Formula  Space group  Theory  Cell volume V (Z = 2) [Å³]
Na3Sr3GaP4  P63mc  r2SCAN+rVV10  555.1